hexagonal GePt4Si in #187 | SevenNet-0 (machine-learned potential) (remark: doubtful: it relaxed to a cell whose proportions differ from the given one's by over 8%) | volume of the unit cell 91.78 Å³ | number of formula units Z 1 | volume per atom 15.30 Å³
orthopyroxene manganese metagermanate | r2SCANh | cell volume V (80 atoms) 972.8 Å³
hexagonal gallium tantalum telluride (GaTaTe2) in #187 | DFT (r2SCAN) | cell volume V (4 atoms) 113.2 Å³
trigonal CHf3N3Ta in #156 | DFT (PBEsol) | unit-cell volume (Z = 1) 90.75 Å³ | volume per atom 11.34 Å³